DFT results

- Sr2Hf7O16 (R-3): r²SCAN Fröhlich polaron constant α of conduction electrons 4.44, electron polaron binding energy Ep 360 meV, Frohlich coupling strength for holes 5.05, hole polaron binding energy 414 meV, mean polar LO phonon energy 76 meV
- AlPS4 (aluminum thiophosphate) (I-4): r²SCAN Fröhlich polaron constant α of conduction electrons 1.10, electron polaron binding energy Ep 54 meV, electron effective mass including polaronic renormalisation 1.1 m_e, mean polar LO phonon energy 49 meV
- Mg4SiS6 (Cc): r²SCAN Fröhlich polaron constant α of conduction electrons 1.83, electron polaron binding energy Ep 62 meV, electron effective mass including polaronic renormalisation 0.56 m_e, Frohlich coupling strength for holes 3.05, hole polaron binding energy 107 meV, effective mass of the hole polaron 2.3 m_e
- parafransoletite (Ca3Be2(HPO4)2(PO4)2·4H2O): r²SCAN Fröhlich polaron constant α of conduction electrons 3.24, electron polaron binding energy Ep 191 meV, electron effective mass including polaronic renormalisation 1.0 m_e, Frohlich coupling strength for holes 19.0, mean polar LO phonon energy 56 meV
- ZnSb2F8 (C2/m): r2SCAN+rVV10 and r2SCAN Fröhlich polaron constant α of conduction electrons 5.09, electron polaron binding energy Ep 258 meV, Frohlich coupling strength for holes 6.60, mean polar LO phonon energy 47 meV
- alpha-vanadium pentoxide (Pmmn): r2SCAN+rVV10 and r2SCAN Fröhlich polaron constant α of conduction electrons 2.79, electron polaron binding energy Ep 254 meV, Frohlich coupling strength for holes 3.10, hole polaron binding energy 292 meV, mean polar LO phonon energy 88 meV
- CuCo4InSe8 (F-43m): r²SCAN Fröhlich polaron constant α of conduction electrons 0.051, electron polaron binding energy Ep 1.0 meV, electron effective mass including polaronic renormalisation 0.62 m_e, Frohlich coupling strength for holes 0.085, hole polaron binding energy 1.7 meV, effective mass of the hole polaron 3.0 m_e
- CaTa2O6 (calcium metatantalate) (C2/m): r²SCAN Fröhlich polaron constant α of conduction electrons 3.34, electron polaron binding energy Ep 251 meV, electron effective mass including polaronic renormalisation 3.6 m_e, Frohlich coupling strength for holes 3.72, hole polaron binding energy 292 meV, mean polar LO phonon energy 73 meV
- AgAlSe2 (silver aluminum selenide) (P-4m2): r2SCAN+rVV10 and r2SCAN Fröhlich polaron constant α of conduction electrons 0.341, electron polaron binding energy Ep 12 meV, electron effective mass including polaronic renormalisation 0.17 m_e, Frohlich coupling strength for holes 0.793, hole polaron binding energy 28 meV, effective mass of the hole polaron 1.1 m_e
- CdMgTe2 (Cm): r2SCAN+rVV10 and r2SCAN Fröhlich polaron constant α of conduction electrons 0.470, electron polaron binding energy Ep 12 meV, electron effective mass including polaronic renormalisation 0.17 m_e, Frohlich coupling strength for holes 0.967, hole polaron binding energy 24 meV, mean polar LO phonon energy 25 meV
- Sr2PrSbO6 (P21/c): r²SCAN Fröhlich polaron constant α of conduction electrons 2.49, electron polaron binding energy Ep 149 meV, electron effective mass including polaronic renormalisation 0.96 m_e, mean polar LO phonon energy 58 meV
- AgY3O6 (P-1): r²SCAN Fröhlich polaron constant α of conduction electrons 2.90, electron polaron binding energy Ep 178 meV, electron effective mass including polaronic renormalisation 3.4 m_e, mean polar LO phonon energy 59 meV
- Ga2InN3 (Cc): r²SCAN Fröhlich polaron constant α of conduction electrons 0.307, electron polaron binding energy Ep 25 meV, electron effective mass including polaronic renormalisation 0.13 m_e, Frohlich coupling strength for holes 0.964, hole polaron binding energy 80 meV, effective mass of the hole polaron 1.2 m_e
- CdSb2O6 (P-31m): r²SCAN Fröhlich polaron constant α of conduction electrons 1.37, electron polaron binding energy Ep 79 meV, electron effective mass including polaronic renormalisation 0.34 m_e, Frohlich coupling strength for holes 6.18, mean polar LO phonon energy 57 meV
- MgAl2S4 (magnesium thioaluminate) (R-3m): r2SCAN+rVV10 and r2SCAN Fröhlich polaron constant α of conduction electrons 1.19, electron polaron binding energy Ep 59 meV, electron effective mass including polaronic renormalisation 0.64 m_e, mean polar LO phonon energy 48 meV
- Er2O2S (erbium oxysulfide) (P-3m1): r²SCAN Fröhlich polaron constant α of conduction electrons 1.67, electron polaron binding energy Ep 99 meV, electron effective mass including polaronic renormalisation 0.90 m_e, Frohlich coupling strength for holes 2.34, hole polaron binding energy 141 meV
- AlRhZrMg (F-43m): r²SCAN Fröhlich polaron constant α of conduction electrons 0.484, electron polaron binding energy Ep 14 meV, electron effective mass including polaronic renormalisation 0.92 m_e, Frohlich coupling strength for holes 0.516, hole polaron binding energy 14 meV, effective mass of the hole polaron 1.2 m_e
- 15R-silicon carbide: r²SCAN Fröhlich polaron constant α of conduction electrons 0.334, electron polaron binding energy Ep 41 meV, electron effective mass including polaronic renormalisation 0.39 m_e, Frohlich coupling strength for holes 0.590, hole polaron binding energy 72 meV, effective mass of the hole polaron 1.3 m_e
- SnGeO4 (I4_1md): r²SCAN Fröhlich polaron constant α of conduction electrons 1.18, electron polaron binding energy Ep 87 meV, electron effective mass including polaronic renormalisation 0.29 m_e, Frohlich coupling strength for holes 2.92, hole polaron binding energy 222 meV, effective mass of the hole polaron 2.7 m_e
- ZnMoO4 (P21/c): r²SCAN Fröhlich polaron constant α of conduction electrons 4.58, electron polaron binding energy Ep 248 meV, Frohlich coupling strength for holes 4.23, hole polaron binding energy 229 meV, effective mass of the hole polaron 7.2 m_e, mean polar LO phonon energy 51 meV
- CdSe (cadmium selenide) (P6_3mc): r2SCAN+rVV10 and r2SCAN Fröhlich polaron constant α of conduction electrons 0.372, electron polaron binding energy Ep 9.6 meV, electron effective mass including polaronic renormalisation 0.10 m_e, Frohlich coupling strength for holes 0.994, hole polaron binding energy 26 meV
- La2Si2O7 (C2/m): r²SCAN Fröhlich polaron constant α of conduction electrons 2.85, electron polaron binding energy Ep 187 meV, electron effective mass including polaronic renormalisation 1.3 m_e, mean polar LO phonon energy 63 meV
- BiYCa2O6 (R3): r²SCAN Fröhlich polaron constant α of conduction electrons 2.06, electron polaron binding energy Ep 140 meV, electron effective mass including polaronic renormalisation 1.1 m_e, Frohlich coupling strength for holes 6.27, mean polar LO phonon energy 66 meV
- AlIrHfMg (F-43m): r²SCAN Fröhlich polaron constant α of conduction electrons 0.785, electron polaron binding energy Ep 21 meV, electron effective mass including polaronic renormalisation 1.4 m_e, Frohlich coupling strength for holes 0.612, hole polaron binding energy 17 meV, effective mass of the hole polaron 0.93 m_e